DFT results

non-crystalline HfSiO4, S dopant on an O site (S_O) / HSE06 hybrid DFT (remark: this method failed its lab check; a learned potential made the glass) / standard deviation of the (+2/+1) charge transition level above the VBM across sites 0.52 eV / standard deviation of the (+1/0) charge transition level above the VBM across sites 0.29 eV / standard deviation of the (0/-1) charge transition level above the VBM across sites 0.25 eV / standard deviation of the (+2/0) charge transition level above the VBM across sites 0.36 eV